Computed values

formula, space group, theory, result
K2SrBeI4Br2, C2/c, r2SCAN meta-GGA, conventional cell volume 1691 Å³; number of formula units Z 4
ZrNi3B, Pm-3m, DFT (PBE), conventional cell volume (5 atoms) 61.15 Å³